r2SCAN with spin–orbit coupling run on fluoro-tremolite Ca2Mg5Si8O22F2, positive charge carriers (holes) finished: S (300 K, doping 1e+18 cm⁻³) = 689 μV K⁻¹, S (300 K, doping 1e+19 cm⁻³) = 491 μV K⁻¹, S (300 K, doping 1e+20 cm⁻³) = 292 μV K⁻¹, S (300 K, doping 1e+21 cm⁻³) = 94 μV K⁻¹
DD-r2SCANH run on NaMoTl2F6 [Fm-3m], -1% biaxial strain in the (111) plane finished: magnetization M = 0.30 μB per atom
r2SCAN run on LaZnGa3 [I4mm] finished: ρ_calc = 6.92 g/cm^3, signed distance to the hull of all other phases (positive above) = -8 meV per atom, cohesive energy per atom = 3.37 eV per atom, density of states at the Fermi energy = 0.25 per eV per atom
r2SCAN run on HfFeNi4 [F-43m] finished: magnetization M = 0.69 μB per atom
HSE06 run on Rb10MnGa9O20(OH)4 [P1] finished: computed lowest direct bandgap = 1.91 eV, computed band-gap energy (incl. SOC) = 1.90 eV
r2SCAN run on Sr2CaAu4Al3 [P-4m2] finished: bare Drude plasma energy = 4.10 eV, lowest of the three principal unscreened plasma energies = 2.91 eV, lowest plasmon energy ħω_pl = 9.13 eV, quasi-static Q_LSPR (−ε1/ε2) at 633 nm = 1.0, solar absorptance of an opaque sample = 31 %, daylight transmittance of a 10 nm film = 34 %
r2SCAN0 run on C15H10O2 [P-1], at 3 GPa finished: computed minimum direct energy gap = 2.950 eV
r2SCAN+rVV10 run on YTaN2O [Pmc2_1], Vac_{N}^{0} (site 1 of 2), 40-atom cell, from the pure elements finished: ΔEf = 3.77 eV
r2SCAN with HSE06 band edges run on ZnTi(BO3)2 [P2_1/c], Vac_{Ti}, in the growth that favours it most finished: formation energy with the Fermi level at midgap = 6.54 eV
r2SCAN run on In5GaBi [P4/mmm] finished: interband ε2 at 0.5 eV = 156, interband ε2 at 0.75 eV = 104, interband ε2 at 1 eV = 59, interband ε2 at 1.25 eV = 44, interband ε2 at 1.5 eV = 35, interband ε2 at 2 eV = 19
r2SCAN run on Mg2HfFeRh4 [P4/mmm] finished: d ln μ/d ln V of the magnetic moment μ = 0.40, incompressibility K = 171 GPa
HSE06 run on RaAm(PO4)2 [C2/c] finished: computed lowest direct bandgap = 2.07 eV